- 4H-AlN (P63mc), interstitial N, in the growth that favours it most: r2SCAN with HSE06 band edges (remark: further charges may be stable) charge-state +3 formation energy (E_F at the VB maximum) 2.70 eV, charge-state +2 formation energy (E_F at the VB maximum) 2.87 eV, charge-state +1 formation energy (E_F at the VB maximum) 3.53 eV, charge-state 0 formation energy (E_F at the VB maximum) 5.84 eV, charge-state -1 formation energy (E_F at the VB maximum) 8.62 eV, charge-state -3 formation energy (E_F at the VB maximum) 19.33 eV
- monoclinic BaHf(PO4)2 (C2/m, #12), substitutional K on the Ba site, under the most favorable growth conditions for the defect: r2SCAN with HSE06 band edges (remark: further charges may be stable) charge-state 0 formation energy (E_F at the VB maximum) 1.54 eV, charge-state -1 formation energy (E_F at the VB maximum) 3.21 eV
- tetragonal ordered Mg0.5Cd0.5Te (P-4m2, #115), Te self-interstitial, under the most favorable growth conditions for the defect: r2SCAN+rVV10 with HSE06 band edges charge-state +2 formation energy (E_F at the VB maximum) 1.13 eV, charge-state +1 formation energy (E_F at the VB maximum) 1.26 eV, charge-state 0 formation energy (E_F at the VB maximum) 1.62 eV, charge-state -1 formation energy (E_F at the VB maximum) 4.38 eV, charge-state -2 formation energy (E_F at the VB maximum) 6.60 eV
- AlVO4 (P-1), V vacancy, site 2i at 0.0 0.5 0.76, in the growth that favours it most: r2SCAN with HSE06 band edges (remark: further charges may be stable) charge-state +1 formation energy (E_F at the VB maximum) 3.85 eV, charge-state 0 formation energy (E_F at the VB maximum) 6.28 eV, charge-state -1 formation energy (E_F at the VB maximum) 9.00 eV, charge-state -2 formation energy (E_F at the VB maximum) 12.70 eV, charge-state -3 formation energy (E_F at the VB maximum) 16.36 eV, charge-state -5 formation energy (E_F at the VB maximum) 26.77 eV